DFT results

r²SCAN gives a dilute Al impurity in D8m Mo5Si3 (remark: it replaces Si) an E_sol at the solubility limit of 0.24 eV and a volume change of 2.4 Å³ per solute atom. r²SCAN gives a dilute Si solute in B2 RhAl [Pm-3m] (remark: it replaces Al) an E_sol at the solubility limit of 0.48 eV and a volume change of -1.2 Å³ per solute atom.